Computed values

| crystal | symmetry | functional | electron effective mass m* [m_e] |
|---|---|---|---|
| Y₂Bi₄S₉ | P-3c1, No. 165 | r2SCAN+rVV10 | 1.50 |